Computed values

Hartree-Fock predicts that Nb2O5 [Pnma, no. 62] has a photon energy at which the absorption coefficient reaches 10 μm⁻¹ of 13.34 eV, a reflectivity at 589 nm of 6.113 %, a refractive index n (λ = 589 nm) of 1.657, an Im(ñ) at 589 nm of 0.000, a refractive index n (λ = 193 nm) of 1.724 and an Im(ñ) at 193 nm of 0.000. Measurements on Nb2O5 (B, C2/c) find a refractive index of 2.64 (at 632.8 nm). DD-r²SCANH predicts that Sr3Pb5O8 [I4mm] (on the lattice of Ba3Pb5O8) has a photon energy at which the absorption coefficient reaches 10 μm⁻¹ of 3.549 eV, a reflectivity at 589 nm of 16.17 %, a refractive index n (λ = 589 nm) of 2.345, an Im(ñ) at 589 nm of 0.000, a refractive index n (λ = 193 nm) of 2.161 and an Im(ñ) at 193 nm of 1.425. MVS predicts that PtO2 [Pa-3, no. 205] has a photon energy at which the absorption coefficient reaches 10 μm⁻¹ of 1.842 eV, a reflectivity at 589 nm of 28.74 %, a refractive index n (λ = 589 nm) of 3.196, an Im(ñ) at 589 nm of 0.577, a refractive index n (λ = 193 nm) of 1.893 and an Im(ñ) at 193 nm of 2.283. evGW0@PBEsol gives MgHF [Pmn21] a photon energy at which the absorption coefficient reaches 10 μm⁻¹ of 8.843 eV, a reflectivity at 589 nm of 3.707 %, a refractive index n (λ = 589 nm) of 1.477, an Im(ñ) at 589 nm of 0.000, a refractive index n (λ = 193 nm) of 1.614 and an Im(ñ) at 193 nm of 0.000. rSCAN gives Cs4Sn2Cl4IBr3 [Amm2] (remark: doubtful: the k-mesh, or the interpolation on it, may be too coarse) a photon energy at which the absorption coefficient reaches 10 μm⁻¹ of 2.084 eV, a reflectivity at 589 nm of 18.84 %, a refractive index n (λ = 589 nm) of 2.404 and an Im(ñ) at 589 nm of 0.511. r2SCAN predicts that MgCu2SnSe2S2 [P2, no. 3] (1/1 SL) has a photon energy at which the absorption coefficient reaches 10 μm⁻¹ of 1.357 eV, a reflectivity at 589 nm of 22.84 %, a refractive index n (λ = 589 nm) of 2.639, an Im(ñ) at 589 nm of 0.662, a refractive index n (λ = 193 nm) of 2.505 and an Im(ñ) at 193 nm of 1.567. r2SCAN gives CsGeBr3 [P4/mmm, no. 123] (remark: doubtful: the k-mesh, or the interpolation on it, may be too coarse) a photon energy at which the absorption coefficient reaches 10 μm⁻¹ of 1.698 eV, a reflectivity at 589 nm of 25.85 %, a refractive index n (λ = 589 nm) of 2.859 and an Im(ñ) at 589 nm of 0.729. rMS-RPBEl gives CuAu-type CuInS2 ([110] axis strained uniaxially by -0.5%) a photon energy at which the absorption coefficient reaches 10 μm⁻¹ of 1.705 eV, a reflectivity at 589 nm of 25.05 %, a refractive index n (λ = 589 nm) of 2.758, an Im(ñ) at 589 nm of 0.772, a refractive index n (λ = 193 nm) of 1.895 and an Im(ñ) at 193 nm of 1.680. As measured, unstrained CuInS2 (chalcopyrite, I-42d) has a refractive index of 2.6.